First-principles data

crystal; space group; functional; result
TaNbC2; P-3m1; DFT-r2SCAN; "volume of the conventional unit cell 47.16 Å³; number of formula units Z 1"
BInSb2; R3m; SevenNet-l3i5 (machine-learned potential); "volume of the conventional unit cell (hexagonal axes) 585.9 Å³; number of formula units Z 6"